Calculated properties

According to r2SCAN+U, monoclinic VP₄O₁₂ (C2/c, monoclinic) has a hole effective mass along [001] of 7.3 m₀.
According to DFT-r2SCAN, tetragonal intermetallic HfTiRh₆ (P4/mmm, tetragonal) has a Rh–Rh nearest-neighbor distance of 2.67 angstrom, a shortest Ti–Rh distance of 2.70 angstrom and a shortest Hf–Rh distance of 2.74 angstrom.
According to DFT-HSE06, the point defect Hᵢ (q = 0) in monoclinic magnesium mercury selenide (MgHgSe₂) (P2₁/m, monoclinic) (32-atom supercell, elemental reference states) (remark: doubtful: it includes the strain energy of another functional's geometry) has a ΔE_f of 1.71 eV.
At the DFT-r2SCAN level, cubic intermetallic CeIn₃ (Pm-3m, cubic) shows a mean net atomic charge of Ce from Bader analysis of 1.20 e and a mean net atomic charge of In from Bader analysis of -0.40 e.